First-principles data

Formula	Symmetry	Theory	Result
HfTiNbPd	P4mm, #99	DFT-r2SCAN	zz component of the Pd electric-field-gradient tensor in its principal axis system -9.45 ×10²¹ V/m²; palladium electric field gradient (EFG) asymmetry parameter 0.00; absolute value of the nuclear quadrupole coupling constant of palladium 151 MHz; maximum palladium nuclear quadrupole resonance (NQR) frequency 45.2 MHz
CsK2TaTe4	I-42m	r2SCAN+rVV10	zz component of the Te electric-field-gradient tensor in its principal axis system 3.17 ×10²¹ V/m²; tellurium electric field gradient (EFG) asymmetry parameter 0.07